{"formula": "MgZn2Se3", "sg": "P3m1", "xc": "rSCAN", "cell volume (Z = 1) [Å³]": 142.8}
{"formula": "tetragonal InPd7", "sg": "I4/mmm", "xc": "OFR2", "cell volume [Å³]": 242.1, "number of atoms in the cell": 16, "volume per atom [Å³]": 15.13}
{"formula": "orthorhombic Au2CsGe8Rb5", "sg": "Pmm2", "xc": "DFT (PBEsol)", "cell volume (16 atoms) [Å³]": 522.0}
{"formula": "LN-type O3SnZn", "xc": "r2SCAN meta-GGA", "cell volume (hexagonal axes, Z = 6) [Å³]": 337.2}
{"formula": "orthorhombic La2NiP", "sg": "Pnma", "xc": "BEEF-vdW", "cell volume (16 atoms) [Å³]": 380.6, "volume per atom [Å³]": 23.79}
{"formula": "cubic CSnTi3", "sg": "Pm-3m", "xc": "r2SCAN meta-GGA", "cell volume [Å³]": 75.90, "number of atoms in the cell": 5}
{"formula": "hexagonal Ni7V", "sg": "P-6m2", "xc": "MACE-MPA-0 (machine-learned potential)", "cell volume (8 atoms) [Å³]": 88.45}
{"formula": "monoclinic Ac3C4Ir", "sg": "C2/m", "xc": "r2SCAN+rVV10", "cell volume (Z = 2) [Å³]": 314.4, "volume per atom [Å³]": 19.65}
{"formula": "rhombohedral ClCs2LaO12Sb4", "sg": "R-3", "xc": "r2SCAN+rVV10", "cell volume (hexagonal axes) [Å³]": 1117, "number of formula units Z": 3, "volume per atom [Å³]": 18.61}
{"formula": "tetragonal CuGaHg2Te4", "sg": "I-4", "xc": "DFT (PBEsol)", "cell volume [Å³]": 485.4, "number of atoms in the cell": 16}
{"formula": "orthorhombic LiSb2TlZn", "sg": "Fmm2", "xc": "r2SCAN meta-GGA", "cell volume [Å³]": 1068, "number of atoms in the cell": 40}
{"formula": "cubic HfSi", "sg": "F-43m", "xc": "r2SCAN meta-GGA", "cell volume (8 atoms) [Å³]": 221.3, "volume per atom [Å³]": 27.66}
{"formula": "tetragonal Br4HgLi2", "sg": "P-42m", "xc": "MACE-MPA-0 (machine-learned potential)", "cell volume [Å³]": 218.7, "number of atoms in the cell": 7}
{"formula": "RbKPdC2", "sg": "P3m1", "xc": "HSE06 hybrid DFT", "cell volume (5 atoms) [Å³]": 128.2, "volume per atom [Å³]": 25.63}
{"formula": "cubic AsMgPd", "sg": "F-43m", "xc": "DFT (PBEsol)", "cell volume (Z = 4) [Å³]": 218.3}
{"formula": "tetragonal La2O2Sb", "sg": "I4/mmm", "xc": "r2SCAN meta-GGA", "cell volume [Å³]": 230.5, "number of formula units Z": 2}
{"formula": "Mg3CdO4", "sg": "C2/m", "xc": "DFT (PBE)", "cell volume [Å³]": 169.4, "number of atoms in the cell": 16, "volume per atom [Å³]": 10.59}
{"formula": "trigonal CTi2", "sg": "P-3m1", "xc": "MACE-MPA-0 (machine-learned potential)", "cell volume [Å³]": 39.78, "number of formula units Z": 1}
{"formula": "monoclinic Lu3Ru4Zr", "sg": "C2/m", "xc": "r2SCAN meta-GGA", "cell volume [Å³]": 572.5, "number of formula units Z": 4}
{"formula": "monoclinic Ge3Hf3Ni2Si", "sg": "Cm", "xc": "HSE06 hybrid DFT", "cell volume [Å³]": 282.7, "number of atoms in the cell": 18}
{"formula": "monoclinic Cs3Fr2H6Rb", "sg": "Cm", "xc": "DFT (PBEsol)", "cell volume [Å³]": 728.0, "number of formula units Z": 2}
{"formula": "trigonal MoSSe", "sg": "P3m1", "xc": "GFN1-xTB (tight binding)", "remark": "doubtful: it relaxed to a cell whose proportions differ from the given one's by over 8%", "cell volume [Å³]": 228.4, "number of formula units Z": 4}
{"formula": "CdHg3H4Br4", "sg": "P1", "xc": "PET-OMat-S (machine-learned potential)", "cell volume [Å³]": 362.5, "number of atoms in the cell": 12}
{"formula": "monoclinic FeNa4O3", "sg": "C2/m", "xc": "r2SCAN meta-GGA", "cell volume [Å³]": 554.9, "number of formula units Z": 4}